Computed values

CaTiN2 (Pmmn)
functional: HSE06
E_hull (compound itself excluded from the hull): -102 meV/atom

Li₂MnCuP₂ (I4̄2d)
functional: r2SCAN
E_hull (compound itself excluded from the hull): 83 meV/atom
N(EF): 0.24 per eV per atom

LiBeN (P2₁/c)
functional: PBE
E_hull (compound itself excluded from the hull): -114 meV/atom

LiCl₃ (C2/m)
functional: r²SCAN+rVV10
E_hull (compound itself excluded from the hull): 67 meV/atom

BaSmO(BO₃) (P6̄m2)
functional: r2SCAN
E_hull (compound itself excluded from the hull): 3 meV/atom

Rb₂Nb₃Tc₃Te₆ (Pm)
functional: r2SCAN
E_hull (compound itself excluded from the hull): 42 meV/atom
crystal binding energy relative to isolated atoms: 4.47 eV atom⁻¹

K₂LiCu₃S₄ (C222)
functional: r2SCAN
E_hull (compound itself excluded from the hull): 10 meV/atom

CaPd₆Al (P4/mmm)
functional: r2SCAN
E_hull (compound itself excluded from the hull): 76 meV/atom
N(EF): 0.51 per eV per atom

Cs₂PbSn (Pmmn)
functional: r2SCAN
E_hull (compound itself excluded from the hull): 17 meV/atom

Ba₂SbAs (P2₁2₁2₁)
functional: r²SCAN+rVV10
E_hull (compound itself excluded from the hull): 33 meV/atom

Ni₂Te (P3̄m1)
functional: r²SCAN+rVV10
E_hull (compound itself excluded from the hull): 16 meV/atom
N(EF): 0.60 per eV per atom

LaAcTi₂O₆ (R32)
functional: r2SCAN
E_hull (compound itself excluded from the hull): 10 meV/atom
N(EF): 0.33 per eV per atom

CrGeO₄ (I4₁/a)
functional: r²SCAN+U
E_hull (compound itself excluded from the hull): 25 meV/atom

Ca2VN3 (Cmc21)
functional: PBE
E_hull (compound itself excluded from the hull): 37 meV/atom

LiBO₂ (P3₁21)
functional: r2SCAN
E_hull (compound itself excluded from the hull): 132 meV/atom

Tl₄UO₅ (I4/m)
functional: r2SCAN
E_hull (compound itself excluded from the hull): -9 meV/atom

HfZrO₄ (I4̄m2)
functional: r2SCAN
E_hull (compound itself excluded from the hull): 41 meV/atom

SrSiTeO6 (P312)
functional: r2SCAN
E_hull (compound itself excluded from the hull): 9 meV/atom

NaSbTe2 (Cc)
functional: r²SCAN+rVV10
E_hull (compound itself excluded from the hull): 21 meV/atom

LuU₄N₅ (I4/mmm)
functional: r2SCAN
E_hull (compound itself excluded from the hull): 26 meV/atom
N(EF): 0.55 per eV per atom

SrIn₃Ge (I4mm)
functional: r2SCAN
E_hull (compound itself excluded from the hull): 78 meV/atom
crystal binding energy relative to isolated atoms: 2.91 eV atom⁻¹
N(EF): 0.29 per eV per atom

La₂CuTiO₆ (P2₁/c)
functional: r2SCAN
E_hull (compound itself excluded from the hull): 16 meV/atom

LiBaHS (P4/nmm)
functional: r2SCAN
E_hull (compound itself excluded from the hull): 20 meV/atom

P₂Se₂S (Cmc2₁)
functional: vdW-DF3-opt2
E_hull (compound itself excluded from the hull): 40 meV/atom